| Formula | Symmetry | System | Method | Remark | Result |
|---|---|---|---|---|---|
| bixbyite-type Ni2O3 | - | - | r2SCAN+U | - | first-neighbor distance r(Ni–O) 1.87 Å |
| TiPt6Pd | P4/mmm | at 10 GPa | HSE06 | without LO-TO splitting | ω_max(Γ) 222 cm^-1 |
| Cs4Ag2SbP | No. 38 | - | r2SCAN+rVV10 shifted to the HSE06 gap | - | refractive index along the a axis at 589 nm 3.39; refractive index along the b axis at 589 nm 2.63; refractive index for 589 nm light polarised parallel to the c-axis 3.50 |
| Y2CoCu | No. 11 | - | r²SCAN | - | log-log slope of magnetic moment versus volume 2.22; K 62.0 GPa |